Fe₅Ge₃ (#15) was studied in r2SCAN meta-GGA, where its worst-axis ρ_0λ equals 19.5 ×10⁻¹⁶ Ω m² and its current spin polarization equals 72 %.
Within r2SCAN meta-GGA, Mg₈Pt₂Cu (#71) is found to have a worst-axis ρ_0λ of 18.6 ×10⁻¹⁶ Ω m².
Y₂RuCu₃Ga₄ (#115) was studied in r2SCAN meta-GGA, where its worst-axis ρ_0λ equals 48.7 ×10⁻¹⁶ Ω m².
Within r2SCAN meta-GGA, LuNiGa (#62) is found to have a worst-axis ρ_0λ of 25.0 ×10⁻¹⁶ Ω m².
Ba₃Ag₉Zn₂ (#71) was studied in r2SCAN meta-GGA, where its worst-axis ρ_0λ equals 38.6 ×10⁻¹⁶ Ω m².
Within r2SCAN meta-GGA, SmMn4Co8 (I4/mmm) is found to have a worst-axis ρ_0λ of 23.7 ×10⁻¹⁶ Ω m² and a current spin polarization of 70 %.
Within r2SCAN meta-GGA, Ti₃Pd₂Zn₂ (#166) is found to have a worst-axis ρ_0λ of 24.3 ×10⁻¹⁶ Ω m².
Within r2SCAN meta-GGA, Pt₂NbAl (#123) is found to have a worst-axis ρ_0λ of 14.1 ×10⁻¹⁶ Ω m².
Within r2SCAN meta-GGA, CaNiCN (#129) is found to have a worst-axis ρ_0λ of 24.2 ×10⁻¹⁶ Ω m².
ZrNb₃Sn₂C₂ (#156) was studied in r2SCAN meta-GGA, where its worst-axis ρ_0λ equals 32.3 ×10⁻¹⁶ Ω m².
Within r2SCAN meta-GGA, Ta₂Ni₃Pt₂ (#12) is found to have a worst-axis ρ_0λ of 30.1 ×10⁻¹⁶ Ω m².
Y4AuAl3 (P4/mmm) was studied in r2SCAN meta-GGA, where its worst-axis ρ_0λ equals 34.7 ×10⁻¹⁶ Ω m².